First-principles data

Calculations on MnRh5S (P4/mmm, tetragonal) with r2SCAN yield a Mn 3d PDOS per atom integrated over occupied states of 5.5, an occupied Mn 3d band center relative to the Fermi level of -2.70 eV, a Rh 4d PDOS per atom integrated over occupied states of 8.3, an occupied Rh 4d band center relative to the Fermi level of -2.73 eV, a S 3p PDOS per atom integrated over occupied states of 4.1 and an occupied S 3p band center relative to the Fermi level of -7.08 eV.

Calculations on ordered Mg0.5Cd0.5Se0.5S0.5 (P3m1, trigonal) with r2SCAN+rVV10 yield a lattice thermal conductivity along the a axis at room temperature from the Boltzmann transport equation with r2SCAN of 10.08 W/m·K, a κ_lat,b (300 K, BTE, r2SCAN) of 10.08 W/m·K, a c-axis lattice thermal conductivity at room temperature from the Boltzmann transport equation with r2SCAN of 6.96 W/m·K, a cutoff MFP giving half of the total lattice thermal conductivity at room temperature by the BTE with the r2SCAN meta-GGA of 33.0 nm, an isotopically pure average lattice thermal conductivity at room temperature (r2SCAN, BTE) of 9.34 W/m·K and a fractional four-phonon contribution to the inverse lifetime of heat-carrying phonons at room temperature from Boltzmann transport theory at the r2SCAN level of 20.6 %.